[r2SCAN+rVV10] Cs12NbIn6As9 (No. 2): hull distance = 0.0 meV per atom, crystal binding energy relative to isolated atoms = 2.77 eV/atom, D_calc = 4.98 g/cm^3 [measured: density = 4.952 g/cm³ (triclinic, calculated from X-ray cell)]
[DFT-r2SCAN] BaTi4Te8 (No. 166): magnetic transition temperature from mean-field theory (MFT) = 325 K, paramagnetic Curie–Weiss temperature = 324 K